ordered Mg₀.₂Hg₀.₈S₀.₈Se₀.₂ (No. 44); DFT-PBEsol; conventional cell volume 510.6 Å³; number of atoms in the cell 20; volume per atom 25.53 Å³
Sn2TiSe6 (P-31m); rev-vdW-DF2; unit cell volume (Z = 1) 224.7 Å³